First-principles data

[PBEsol+DMFT] NiZr₂Si₃ (P6₃/mmc): linear specific heat coefficient γ = 5.538 mJ/(mol K²)
[PBEsol+DMFT] IrCo2Ga3 (P4/mmm): linear specific heat coefficient γ = 13.998 mJ/(mol K²)
[PBEsol+DMFT] VSn2S6 (R-3): linear specific heat coefficient γ = 14.409 mJ/(mol K²)
[PBEsol+DMFT] TiMg (P4/nmm): linear specific heat coefficient γ = 4.056 mJ/(mol K²)
[PBEsol+DMFT] MgFe6Ge4 (R-3m): linear specific heat coefficient γ = 262.9 mJ/(mol K²)
[PBEsol+DMFT] Nb3Au (Pm-3n): linear specific heat coefficient γ = 21.100 mJ/(mol K²); vs lab value: Sommerfeld coefficient 22.84 mJ/(mol K²) (A15)
[PBEsol+DMFT] V₂LaSi₂C (P4/mmm): linear specific heat coefficient γ = 12.900 mJ/(mol K²)
[PBEsol+DMFT] La3Ni2N6 (I4/mmm): linear specific heat coefficient γ = 9.66 mJ/(mol K²)
[PBEsol+DMFT] PdRb₂F₅ (P4/mmm), -2.4% biaxial strain in the (100) plane: linear specific heat coefficient γ = 10.824 mJ/(mol K²)
[PBEsol+DMFT] MoHfSnSe₆ (P3m1): linear specific heat coefficient γ = 5.454 mJ/(mol K²)
[PBEsol+DMFT] MoNaCl₆ (R3̄), +2% uniaxial strain along [0001]: linear specific heat coefficient γ = 52.784 mJ/(mol K²)
[PBEsol+DMFT] CrScC₂ (P4/nmm): linear specific heat coefficient γ = 6.760 mJ/(mol K²)